Computed values

Hf2MnRu3 in R-3m | r2SCAN | cell volume (hexagonal axes) 287.4 Å³ | number of formula units Z 3
LiNaNb2S6 in Pmm2 | SevenNet-l3i5 (machine-learned potential) | cell volume 272.8 Å³ | number of formula units Z 1
bcc iron | PBEsol | cell volume 21.94 Å³ | number of atoms in the cell 2
Cu3HoO8Pb2Sr2 in P4/mmm | r2SCAN | cell volume (16 atoms) 226.9 Å³ | volume per atom 14.18 Å³
C2Sc3 in R-3m | PBEsol | cell volume (hexagonal axes, 15 atoms) 243.5 Å³
Cu2KSe4V in Ama2 | r2SCAN+rVV10 | cell volume (Z = 4) 766.1 Å³
CuFe4Nb in F-43m | r2SCAN | cell volume 304.3 Å³ | number of formula units Z 4 | volume per atom 12.68 Å³
Al3AsP2 in I-4m2 | PET-OMat-S (machine-learned potential) | cell volume (Z = 2) 260.6 Å³ | volume per atom 21.72 Å³